Rh2B (rhodium boride) [Pnma] by r2SCAN -> phonon energy ħω below which 50% of the resistivity ρ(77 K) arises 11 meV
NiSnO3 [R-3] by r2SCAN+U -> upper limit of the phonon spectrum 662 1/cm, highest longitudinal-optic mode frequency at the Brillouin zone centre 645 1/cm, phonon band center 361 1/cm, Θ_D from the first moment of the phonon DOS 693 K, widest phononic band gap 16 1/cm, vibrational zero-point energy 67.2 meV per atom
La2 O9 Si1 Ti2 [C2/m] by r2SCAN -> frequency ω of the strongest infrared-active mode 488 1/cm, intensity of the strongest infrared line 1678 km/mol, total integrated IR intensity 17802 km/mol, maximum polar-mode LO frequency ω_LO 1090 1/cm
N4 Si1 Sn1 Zn2 [Pmn2_1] by r2SCAN -> elastic stiffness constant C44 76.2 GPa, elastic stiffness constant C55 79.8 GPa, elastic stiffness constant C66 88.7 GPa